compound	symmetry	system	theory	remark	result
Ba2ZnGe2O7	P-421m	Al on Ge's site	r²SCAN with HSE06 band edges	-	number of unpaired electrons in the +1 charge state 0.00; number of unpaired electrons in the 0 charge state 1; number of unpaired electrons in the -1 charge state 0.00
scheelite-type lanthanum arsenate	-	arsenic vacancy defect (Vac_As)	r²SCAN with HSE06 band edges	further charges may be stable	number of unpaired electrons in the +3 charge state 2; number of unpaired electrons in the +2 charge state 1; number of unpaired electrons in the +1 charge state 0.00; number of unpaired electrons in the 0 charge state 1; number of unpaired electrons in the -2 charge state 1; number of unpaired electrons in the -5 charge state 0.00
Y₂CaS₄	Pnma	substitutional zirconium on the yttrium site (Zr_Y), 4c site (0.35, 0.25, 0.3)	r²SCAN with HSE06 band edges	further charges may be stable	number of unpaired electrons in the +1 charge state 0.00; number of unpaired electrons in the 0 charge state 1
AlSiP₃	Pnma	phosphorus vacancy defect (Vac_P), Wyckoff position 8d at (0.11, 0.06, 0.61)	r²SCAN with HSE06 band edges	-	number of unpaired electrons in the +1 charge state 0.00; number of unpaired electrons in the 0 charge state 1
molybdenum trioxide (MoO₃)	Pna2₁	substitutional chlorine on the oxygen site (Cl_O), site 4a: 0.25 0.27 0.04	r²SCAN with HSE06 band edges	further charges may be stable	number of unpaired electrons in the +1 charge state 0.00; number of unpaired electrons in the 0 charge state 1
PbFCl-type NdSF	-	sulfur self-interstitial (Sᵢ)	r²SCAN with HSE06 band edges	-	number of unpaired electrons in the +2 charge state 0.00; number of unpaired electrons in the +1 charge state 1; number of unpaired electrons in the 0 charge state 0.00
bismuth triborate (BiB₃O₆)	Pca2₁	oxygen vacancy defect (Vac_O), site 4a: 0.21 0.31 0.54	r²SCAN with HSE06 band edges	-	number of unpaired electrons in the +2 charge state 0.00; number of unpaired electrons in the 0 charge state 0.00; number of unpaired electrons in the -1 charge state 1; number of unpaired electrons in the -2 charge state 0.00
olivine-type calcium thiosilicate	-	silicon vacancy defect (Vac_Si)	r²SCAN with HSE06 band edges	further charges may be stable	number of unpaired electrons in the +2 charge state 0.00; number of unpaired electrons in the 0 charge state 0.00; number of unpaired electrons in the -2 charge state 0.00; number of unpaired electrons in the -3 charge state 1; number of unpaired electrons in the -4 charge state 0.00